Computed values

formula	space group	functional	result
Ca$_{2}$Pd$_{2}$Cu	Fdd2, No. 43	DFT (r2SCAN)	unit-cell volume 826.0 Å³; number of atoms in the cell 40
Ba$_{2}$Au$_{4}$ZnGaIn$_{2}$	C222, No. 21	SOGGA	unit cell volume 470.9 Å³; number of formula units Z 2
CSi2	Cm	PET-OMAD-S (machine-learned potential)	volume of the conventional unit cell (24 atoms) 318.7 Å³
Ce$_{4}$Pt$_{3}$AuIn$_{2}$	Amm2, No. 38	hybrid DFT (HSE06)	cell volume (20 atoms) 456.2 Å³
La2Cu2AsO2S	P4mm	DFT (r2SCAN)	volume of the conventional unit cell 141.0 Å³; number of atoms in the cell 8
Ti$_{3}$C$_{2}$N	I4/mmm, No. 139	SevenNet-l3i5 (machine-learned potential)	cell volume 120.6 Å³; number of atoms in the cell 12
Ca$_{3}$PbCu$_{4}$As$_{4}$F$_{4}$	I4mm, No. 107	DFT-PBEsol	volume of the unit cell (32 atoms) 531.8 Å³
Ag3HS2	R-3m	DFT (r2SCAN)	unit cell volume (hexagonal axes, 18 atoms) 371.0 Å³
KCoF$_{4}$	Cmcm, No. 63	r2SCAN+U	conventional cell volume (Z = 4) 354.5 Å³
Sr$_{2}$AgSb	R$\bar{3}$m, No. 166	TPSSh	conventional cell volume (hexagonal axes, 12 atoms) 376.6 Å³
Sr2CoScAsO3	P4/nmm	DFT (r2SCAN)	volume of the conventional unit cell 253.4 Å³; number of formula units Z 2
CaN2Sn	I-42d	hybrid DFT (HSE06)	unit cell volume 253.4 Å³; number of atoms in the cell 16